{"formula": "NiSi2", "sg": "I4/mcm", "case": "on the lattice of NiAl2", "xc": "PBEsol+DMFT", "Sommerfeld parameter γ [mJ/(mol K²)]": 3.249}
{"formula": "AlCuIrNb", "sg": "#131", "xc": "PBEsol+DMFT", "Sommerfeld parameter γ [mJ/(mol K²)]": 6.328}
{"formula": "Ni4GeSi", "sg": "#123", "xc": "PBEsol+DMFT", "Sommerfeld parameter γ [mJ/(mol K²)]": 6.828}
{"formula": "CrMoAs4", "sg": "#8", "xc": "PBEsol+DMFT", "Sommerfeld parameter γ [mJ/(mol K²)]": 9.258}
{"formula": "Al4CuCo5WTi", "sg": "#47", "xc": "PBEsol+DMFT", "Sommerfeld parameter γ [mJ/(mol K²)]": 35.56}
{"formula": "CuNi2S6", "sg": "#12", "xc": "PBEsol+DMFT", "Sommerfeld parameter γ [mJ/(mol K²)]": 20.925}
{"formula": "ZnTiZr", "sg": "#107", "case": "at the lattice parameters of ZrTiAg", "xc": "PBEsol+DMFT", "Sommerfeld parameter γ [mJ/(mol K²)]": 11.565}
{"formula": "Al2Mo2C", "sg": "#194", "xc": "PBEsol+DMFT", "Sommerfeld parameter γ [mJ/(mol K²)]": 5.085}
{"formula": "NbSr2O4", "sg": "#139", "case": "at p = 5 GPa", "xc": "PBEsol+DMFT", "Sommerfeld parameter γ [mJ/(mol K²)]": 12.257}
{"formula": "Ni2ZrGe2", "sg": "I4/mmm", "xc": "PBEsol+DMFT", "Sommerfeld parameter γ [mJ/(mol K²)]": 6.945}
{"formula": "Al3Ru2 (110) surface", "sg": "#139", "case": "4.3 Å thin film", "xc": "PBEsol+DMFT", "Sommerfeld parameter γ [mJ/(mol K²)]": 13.930}
{"formula": "PdTiSi (010) surface", "sg": "#62", "case": "3.7 Å thin film", "xc": "PBEsol+DMFT", "Sommerfeld parameter γ [mJ/(mol K²)]": 10.929}
{"formula": "Sc3NiIn2", "sg": "P4/mmm", "xc": "PBEsol+DMFT", "Sommerfeld parameter γ [mJ/(mol K²)]": 11.868}
{"formula": "V4Ti2CN5", "sg": "#156", "case": "at the lattice parameters of Ti2W4CN5", "xc": "PBEsol+DMFT", "Sommerfeld parameter γ [mJ/(mol K²)]": 31.16}
{"formula": "Cu2SiS4", "sg": "#121", "xc": "PBEsol+DMFT", "Sommerfeld parameter γ [mJ/(mol K²)]": 15.036}
{"formula": "InAu2Ni", "sg": "#123", "xc": "PBEsol+DMFT", "Sommerfeld parameter γ [mJ/(mol K²)]": 9.316}
{"formula": "Al2Ti6O", "sg": "#164", "xc": "PBEsol+DMFT", "Sommerfeld parameter γ [mJ/(mol K²)]": 24.525}
{"formula": "SnCo8 (101) surface", "sg": "#139", "case": "9.7 Å thin film", "xc": "PBEsol+DMFT", "Sommerfeld parameter γ [mJ/(mol K²)]": 218.88}
{"formula": "vanadium(IV) oxide (VO2)", "sg": "#42", "case": "at the lattice parameters of TaO2", "xc": "PBEsol+DMFT", "Sommerfeld parameter γ [mJ/(mol K²)]": 23.373}
{"formula": "SrIrPdGa2", "sg": "I-4m2", "xc": "PBEsol+DMFT", "Sommerfeld parameter γ [mJ/(mol K²)]": 5.580}
{"formula": "nickel (Ni)", "sg": "#223", "xc": "PBEsol+DMFT", "Sommerfeld parameter γ [mJ/(mol K²)]": 21.54, "measured": "Ni (Fm-3m): Sommerfeld coefficient 7.02 mJ/(mol K²) (low temperature, low-temperature heat capacity)"}
{"formula": "In2Co2Ir2ZrHf", "sg": "#115", "case": "-2.4% isotropic strain within the (001) plane", "xc": "PBEsol+DMFT", "Sommerfeld parameter γ [mJ/(mol K²)]": 35.976}
{"formula": "manganese aluminium boride MAB phase (Mn2AlB2)", "xc": "PBEsol+DMFT", "Sommerfeld parameter γ [mJ/(mol K²)]": 17.330}
{"formula": "CuIn2Co2", "sg": "#160", "xc": "PBEsol+DMFT", "Sommerfeld parameter γ [mJ/(mol K²)]": 82.15}